Simulation summary

MgBeCd₄S₆ (Cm) by PET-MAD-S 1.6 (machine-learned potential) -> conventional cell volume (24 atoms) 542.5 Å³
NaAgSnSe₂ (Pmn2₁) by HSEsol -> conventional cell volume 233.6 Å³, number of atoms in the cell 10
HfTi₃Mn₃Ir (Pmmm) by HISS (remark: doubtful) -> conventional cell volume 114.6 Å³, number of atoms in the cell 8
TiCo₂P₂ (P3̄m1) by GGA-PBEsol -> conventional cell volume (5 atoms) 63.11 Å³, volume per atom 12.62 Å³
MgSnO2 (P21/m) by GGA-PBEsol -> conventional cell volume (8 atoms) 127.2 Å³
cesium cadmium triiodide (CsCdI₃) (Pnma) by r2SCAN meta-GGA -> conventional cell volume 848.0 Å³, number of atoms in the cell 20
FeRuRh₁₀ (C2/m) by HSE06 hybrid DFT (remark: not the ground state; doubtful) -> conventional cell volume (24 atoms) 324.0 Å³
HfIrSiTe₆ (P312) by r²SCAN+rVV10 -> conventional cell volume 255.0 Å³, number of formula units Z 1
WReS₄ (P6̄m2) by PBE+rVV10L -> conventional cell volume 108.6 Å³, number of formula units Z 1
Zr₁₂As₁₃ (P3̄m1) by r2SCAN meta-GGA -> conventional cell volume (Z = 3) 1558 Å³
ScAgS₂ (R3m) by GGA-PBEsol -> conventional cell volume (hexagonal axes, Z = 3) 240.4 Å³, volume per atom 20.04 Å³
neptunium tetrabromide (NpBr₄) (I4₁/amd) by r2SCAN meta-GGA -> conventional cell volume (Z = 4) 635.9 Å³